| Compound | Symmetry | Theory | Result |
|---|---|---|---|
| trigonal CdBeSSe | P3m1, no. 156 | PET-OMat-S (machine-learned potential) | unit cell volume 86.14 Å³; number of formula units Z 1 |
| cubic TiMoRe2 | Fm-3m, no. 225 | r2SCAN meta-GGA | volume of the conventional unit cell (Z = 4) 241.0 Å³; volume per atom 15.06 Å³ |
| wurtzite CdO | P63mc | SevenNet-0 (machine-learned potential) | unit cell volume 68.11 Å³; number of formula units Z 2 |
| CaIn8 | Fmmm | r2SCAN meta-GGA | unit cell volume 951.1 Å³; number of formula units Z 4 |
| Zr8SiC3 | R-3m | DFT (PBEsol) | unit-cell volume (hexagonal axes) 658.9 Å³; number of atoms in the cell 36 |
| tetragonal Zn3STe2 | I-4m2, no. 119 | PBEsol+D3 | unit cell volume 288.0 Å³; number of atoms in the cell 12 |
| tetragonal Rh4IrAl5 | P4/mmm, no. 123 | PET-OMat-S (machine-learned potential) | unit cell volume 135.4 Å³; number of formula units Z 1; volume per atom 13.54 Å³ |
| Fe3(PO4)(OH)6·3H2O | C2 | r2SCAN+U+rVV10 | cell volume V 1025 Å³; number of atoms in the cell 116 |
| monoclinic ScCu2InO4 | C2/m, no. 12 | MACE-MPA-0 (machine-learned potential) | unit cell volume 220.0 Å³; number of atoms in the cell 16; volume per atom 13.75 Å³ |
| orthorhombic Zr2NbMoN4 | Pmm2, no. 25 | r2SCAN+rVV10 | unit cell volume (8 atoms) 89.23 Å³; volume per atom 11.15 Å³ |
| tetragonal Ti5Pt4Al | P4/mmm, no. 123 | HSE06 hybrid DFT | volume of the unit cell 156.6 Å³; number of atoms in the cell 10 |
| orthorhombic Mg2LaYPd2Si4 | C222, no. 21 | r2SCAN meta-GGA | unit cell volume (Z = 2) 372.3 Å³; volume per atom 18.62 Å³ |
| hexagonal Hf3Pd3Al2 | P63/mcm, no. 193 | r2SCAN meta-GGA | volume of the unit cell (Z = 2) 278.7 Å³ |
| orthorhombic CaTiN2 | Pmc21, no. 26 | DFT (PBEsol) | unit cell volume 114.8 Å³; number of formula units Z 2 |
| tetragonal TiPd7 | I4/mmm, no. 139 | GFN1-xTB (tight binding) | cell volume V 246.7 Å³; number of atoms in the cell 16 |
| hexagonal ScMo2B6 | P6/mmm, no. 191 | LAK | conventional cell volume 82.48 Å³; number of atoms in the cell 9 |
| MgS | F-43m | rVV10 | unit cell volume 183.9 Å³; number of formula units Z 4; volume per atom 22.98 Å³ |
| orthorhombic MnFe3C4 | Pmm2, no. 25 | DFT-LDA | volume of the conventional unit cell (8 atoms) 58.47 Å³ |
| Nb2AsP | P-6m2 | r2SCAN meta-GGA | volume of the conventional unit cell (4 atoms) 67.71 Å³ |
| cubic Y3InN | Pm-3m, no. 221 | BEEF-vdW | conventional cell volume (5 atoms) 112.4 Å³; volume per atom 22.48 Å³ |
| tetragonal Ba2Cd2P2O | I4/mmm, no. 139 | HSE06 hybrid DFT | cell volume 343.4 Å³; number of formula units Z 2 |
| cubic CdHg3S4 | P-43m, no. 215 | DFT (PBEsol) | volume of the conventional unit cell 202.8 Å³; number of formula units Z 1; volume per atom 25.35 Å³ |
| tetragonal MgRh2CuB | P4/mmm, no. 123 | AM05 | volume of the unit cell (Z = 1) 64.23 Å³ |
| rhombohedral Mn2Rh4SnSb | R-3m, no. 166 | r2SCAN meta-GGA | unit cell volume (hexagonal axes, 24 atoms) 369.4 Å³ |
| hexagonal BaMg6Zn4 | P-6m2, no. 187 | r2SCAN meta-GGA | unit cell volume (Z = 1) 238.7 Å³; volume per atom 21.70 Å³ |
| tetragonal Mn2B | - | DFT (PBEsol) | conventional cell volume 102.4 Å³; number of atoms in the cell 12 |
| TiPd3SiGe | P-6m2 | MACE-MPA-0 (machine-learned potential) | conventional cell volume 90.53 Å³; number of formula units Z 1; volume per atom 15.09 Å³ |
| α-Sn | - | WC | volume of the conventional unit cell (8 atoms) 278.9 Å³ |
| rhombohedral ordered Ba3Mg0.5Zn0.5O4 | R32, no. 155 | SG4 | conventional cell volume (hexagonal axes, 48 atoms) 874.0 Å³; volume per atom 18.21 Å³ |
| orthorhombic Be4Ge3O10 | Pmn21, no. 31 | r2SCAN meta-GGA | volume of the conventional unit cell (Z = 2) 277.4 Å³ |
| tetragonal PtNi2Co3 | P4/mmm, no. 123 | DFT (PBEsol) | cell volume V 68.12 Å³; number of atoms in the cell 6 |
| FePtNi2 | P2/m | SevenNet-0 (machine-learned potential) | unit-cell volume (Z = 1) 49.73 Å³; volume per atom 12.43 Å³ |